First-principles data

## MgNiSiO₄ (Pnma, orthorhombic), at 600 K
r2SCAN+U results
lattice thermal conductivity: 5.2 W/(m K)
isotopically pure lattice thermal conductivity: 5.2 W/(m K)
lattice thermal conductivity in 100 nm grains: 4.2 W/(m K)
lattice thermal diffusivity: 1.4 mm²/s
isochoric heat capacity: 3.61 MJ/(m³ K)
heat capacity weighted anharmonic linewidth percent of frequency: 3.0

## PtS₂ (platinum disulphide) (R3̄m, rhombohedral), at 600 K
r2SCAN+rVV10 results
lattice thermal conductivity: 47 W/(m K)
isotopically pure lattice thermal conductivity: 48 W/(m K)
lattice thermal conductivity in 100 nm grains: 20 W/(m K)
lattice thermal diffusivity: 23 mm²/s
isochoric heat capacity: 2.02 MJ/(m³ K)
heat capacity weighted anharmonic linewidth percent of frequency: 0.63

## YAgCr₂O₈ (I4̄, tetragonal), at 600 K
r2SCAN results
lattice thermal conductivity (a): 1.6 W/(m K)
lattice thermal conductivity (b): 1.6 W/(m K)
lattice thermal conductivity (c): 1.2 W/(m K)

## SrBON (P21/c), at 600 K
r2SCAN results
lattice thermal conductivity: 1.4 W/(m K)
isotopically pure lattice thermal conductivity: 1.4 W/(m K)
lattice thermal conductivity in 100 nm grains: 1.3 W/(m K)
lattice thermal diffusivity: 0.51 mm²/s
isochoric heat capacity: 2.74 MJ/(m³ K)
heat capacity weighted anharmonic linewidth percent of frequency: 3.7

## Mg₂ZnSe₂S (Cmc2₁, orthorhombic), at 300 K
r2SCAN results
lattice thermal conductivity (a): 9.8 W/(m K)
lattice thermal conductivity (b): 11 W/(m K)
lattice thermal conductivity (c): 11 W/(m K)

## Ba3SrRu2O9 (P-3m1), at 300 K
r2SCAN results
lattice thermal conductivity: 2.1 W/(m K)
isotopically pure lattice thermal conductivity: 2.1 W/(m K)
lattice thermal conductivity in 100 nm grains: 1.8 W/(m K)
lattice thermal diffusivity: 0.91 mm²/s
isochoric heat capacity: 2.32 MJ/(m³ K)
heat capacity weighted anharmonic linewidth percent of frequency: 3.5

## FeSn(PO₄)₂ (P2₁/m, monoclinic), at 300 K
r2SCAN+U results
lattice thermal conductivity: 5.8 W/(m K)
isotopically pure lattice thermal conductivity: 5.8 W/(m K)
lattice thermal conductivity in 100 nm grains: 3.6 W/(m K)
lattice thermal diffusivity: 2.6 mm²/s
isochoric heat capacity: 2.26 MJ/(m³ K)
heat capacity weighted anharmonic linewidth percent of frequency: 1.8

## arsenopyrite-type RuSbS, at 600 K
r2SCAN results
lattice thermal conductivity: 10 W/(m K)
isotopically pure lattice thermal conductivity: 10 W/(m K)
lattice thermal conductivity in 100 nm grains: 5.7 W/(m K)
lattice thermal diffusivity: 4.6 mm²/s
isochoric heat capacity: 2.18 MJ/(m³ K)
heat capacity weighted anharmonic linewidth percent of frequency: 0.83